Computed values

ilmenite-type lithium niobate in R-3, #148 by PBEsol -> volume of the unit cell (hexagonal axes) 331.3 Å³, number of atoms in the cell 30
hexagonal Ti4CuInC2 in P-6m2, #187 by r2SCAN -> cell volume 111.7 Å³, number of formula units Z 1
BaCuAgO2 in C2/c by AM05 -> unit cell volume (Z = 4) 343.9 Å³
orthorhombic InGaAlN3 in Cmc21, #36 by MACE-MPA-0 (machine-learned potential) -> cell volume V (24 atoms) 302.3 Å³
tetragonal Nb5W2 in I4/mmm, #139 by r2SCAN -> volume of the conventional unit cell 242.1 Å³, number of atoms in the cell 14
tetragonal Hf3ZrH8 in I4/mmm, #139 by PBEsol -> unit-cell volume 205.4 Å³, number of formula units Z 2, volume per atom 8.556 Å³
monoclinic Fe5Si in P2/m, #10 by MACE-MPA-0 (machine-learned potential) -> unit cell volume 68.72 Å³, number of atoms in the cell 6, volume per atom 11.45 Å³
orthorhombic Ca2Ag5Al5 in Amm2, #38 by r2SCAN -> unit-cell volume 485.5 Å³, number of formula units Z 2, volume per atom 20.23 Å³
trigonal Zn8S5Te3 in P3m1, #156 by Stillinger-Weber (force field) -> cell volume V 369.5 Å³, number of formula units Z 1
MgZr3As in Pm-3m by LDA -> cell volume 121.2 Å³, number of atoms in the cell 5
hexagonal ThNiSb in P-62m, #189 by r2SCAN -> cell volume 204.0 Å³, number of atoms in the cell 9, volume per atom 22.67 Å³
tetragonal RbMnS2 in I-4m2, #119 by PBEsol (remark: not the ground state) -> volume of the conventional unit cell (8 atoms) 187.8 Å³
orthorhombic K3OsNb2O6(BO3)2 in Pmm2, #25 by r2SCAN -> volume of the unit cell (40 atoms) 514.4 Å³, volume per atom 12.86 Å³
Ge2NPO in Cc by PBEsol -> volume of the conventional unit cell (20 atoms) 329.3 Å³
Co3Ge in Pm-3m by LDA (remark: doubtful) -> unit cell volume (4 atoms) 41.92 Å³
cubic La3Sn in Pm-3m, #221 by PET-OMat-S (machine-learned potential) -> volume of the conventional unit cell (Z = 1) 128.2 Å³
rhombohedral bismuth orthoborate in R3m, #160 by optB86b-vdW -> cell volume (hexagonal axes) 181.5 Å³, number of formula units Z 3, volume per atom 12.10 Å³
rock-salt ScN in Fm-3m by r2SCAN -> cell volume (Z = 4) 91.04 Å³
tetragonal Ba3GeTe4 in P4/mmm, #123 by r2SCAN -> cell volume V (8 atoms) 323.8 Å³
tetragonal Rb8Au5Cl in I-4, #82 by r2SCAN -> cell volume V (28 atoms) 1087 Å³
Li3Ag in Cmmm by LDA -> unit cell volume (8 atoms) 123.6 Å³, volume per atom 15.45 Å³
rhombohedral Po3P2 in R-3m, #166 by r²SCAN+D3(BJ) -> unit cell volume (hexagonal axes) 411.1 Å³, number of formula units Z 3, volume per atom 27.41 Å³
orthorhombic RbNa8Ga3P6 in Pnma, #62 by r2SCAN -> volume of the unit cell (72 atoms) 1694 Å³
rhombohedral PbSi7 in R3, #146 by MS-PBEl -> conventional cell volume (hexagonal axes) 480.4 Å³, number of atoms in the cell 24
cubic KSrHgBi in F-43m, #216 by PBEsol -> cell volume 527.5 Å³, number of atoms in the cell 16
orthorhombic MgSiN2 in Pna21 by r2SCAN -> unit cell volume 169.1 Å³, number of atoms in the cell 16, volume per atom 10.57 Å³
hexagonal ReNi7 in P-6m2, #187 by PET-OMat-S (machine-learned potential) -> unit-cell volume 89.99 Å³, number of formula units Z 1
pyrochlore yttrium zirconate by SevenNet-0+D3(BJ) (machine-learned potential) -> cell volume V 1172 Å³, number of atoms in the cell 88, volume per atom 13.31 Å³
monoclinic La2MgCoO6 in C2, #5 by r²SCAN+U -> unit cell volume (20 atoms) 298.2 Å³, volume per atom 14.91 Å³
pyrochlore Lu2Zr2O7 in Fd-3m, #227 by r²SCAN+D3(BJ)-ATM -> volume of the conventional unit cell (Z = 8) 1117 Å³
trigonal CaGaGeH in P3m1, #156 by PBEsol -> cell volume V 67.91 Å³, number of formula units Z 1
AlPOS3 in P1 by MACE-MPA-0 (machine-learned potential) -> cell volume V (6 atoms) 130.2 Å³